Simulation summary

## Sr2AlO3F in P4/nmm, at 300 K
r2SCAN results
intragranular κ$_{lat}$ along the a axis (grain size 100 nm): 6.7 W/(m K)
κ$_{L}$ along b in a single 100 nm grain: 6.7 W/(m K)
lattice thermal conductivity along the c axis within a single 100 nm grain: 2.0 W/(m K)

## YFeO$_{4}$ in I4$_{1}$/amd, no. 141, evaluated at temperature T = 600 K
r2SCAN+U results
intragranular κ$_{lat}$ along the a axis (grain size 100 nm): 2.7 W/(m K)
κ$_{L}$ along b in a single 100 nm grain: 2.7 W/(m K)
lattice thermal conductivity along the c axis within a single 100 nm grain: 4.4 W/(m K)

## CuCo2(PO4)2 in P-1, at 600 K
r2SCAN+U results
intragranular κ$_{lat}$ along the a axis (grain size 100 nm): 3.8 W/(m K)
κ$_{L}$ along b in a single 100 nm grain: 3.5 W/(m K)
lattice thermal conductivity along the c axis within a single 100 nm grain: 3.1 W/(m K)

## Ta$_{2}$Pt$_{3}$S$_{8}$ in Pbam, no. 55, evaluated at temperature T = 600 K
r2SCAN results
intragranular κ$_{lat}$ along the a axis (grain size 100 nm): 1.1 W/(m K)
κ$_{L}$ along b in a single 100 nm grain: 0.90 W/(m K)
lattice thermal conductivity along the c axis within a single 100 nm grain: 12 W/(m K)

## SiPN$_{3}$ in Cc, no. 9, evaluated at temperature T = 300 K
r2SCAN results
intragranular κ$_{lat}$ along the a axis (grain size 100 nm): 29 W/(m K)
κ$_{L}$ along b in a single 100 nm grain: 32 W/(m K)
lattice thermal conductivity along the c axis within a single 100 nm grain: 28 W/(m K)

## Ba$_{2}$Ca$_{2}$P$_{2}$O in I4/mmm, no. 139, evaluated at temperature T = 300 K
r2SCAN+rVV10 results
intragranular κ$_{lat}$ along the a axis (grain size 100 nm): 3.5 W/(m K)
κ$_{L}$ along b in a single 100 nm grain: 3.5 W/(m K)
lattice thermal conductivity along the c axis within a single 100 nm grain: 1.5 W/(m K)

## YCo$_{3}$O$_{6}$ in C2/m, no. 12, evaluated at temperature T = 600 K
r2SCAN+U results
intragranular κ$_{lat}$ along the a axis (grain size 100 nm): 16 W/(m K)
κ$_{L}$ along b in a single 100 nm grain: 13 W/(m K)
lattice thermal conductivity along the c axis within a single 100 nm grain: 5.6 W/(m K)

## Ba$_{3}$Mg$_{2}$Sb$_{4}$ in C2/m, no. 12, evaluated at temperature T = 600 K
r2SCAN+rVV10 results
remark: metallic, and in good metals electrons carry most of the heat; the lattice part leaves out scattering by electrons, so may be too high
intragranular κ$_{lat}$ along the a axis (grain size 100 nm): 0.79 W/(m K)
κ$_{L}$ along b in a single 100 nm grain: 0.99 W/(m K)
lattice thermal conductivity along the c axis within a single 100 nm grain: 0.77 W/(m K)

## RbEu(SO4)2 in C2/c, at 600 K
r2SCAN results
intragranular κ$_{lat}$ along the a axis (grain size 100 nm): 0.44 W/(m K)
κ$_{L}$ along b in a single 100 nm grain: 0.93 W/(m K)
lattice thermal conductivity along the c axis within a single 100 nm grain: 0.87 W/(m K)

## LiNbO$_{2}$ in R3m, no. 160, evaluated at temperature T = 300 K
r2SCAN results
intragranular κ$_{lat}$ along the a axis (grain size 100 nm): 20 W/(m K)
κ$_{L}$ along b in a single 100 nm grain: 20 W/(m K)
lattice thermal conductivity along the c axis within a single 100 nm grain: 4.4 W/(m K)

## BiB$_{2}$O$_{4}$(OH) in P3$_{1}$, no. 144, evaluated at temperature T = 300 K
r2SCAN results
intragranular κ$_{lat}$ along the a axis (grain size 100 nm): 0.91 W/(m K)
κ$_{L}$ along b in a single 100 nm grain: 0.91 W/(m K)
lattice thermal conductivity along the c axis within a single 100 nm grain: 1.8 W/(m K)

## CaBi$_{2}$SnO$_{8}$ in Cmmm, no. 65, evaluated at temperature T = 300 K
r2SCAN results
intragranular κ$_{lat}$ along the a axis (grain size 100 nm): 7.1 W/(m K)
κ$_{L}$ along b in a single 100 nm grain: 5.4 W/(m K)
lattice thermal conductivity along the c axis within a single 100 nm grain: 8.4 W/(m K)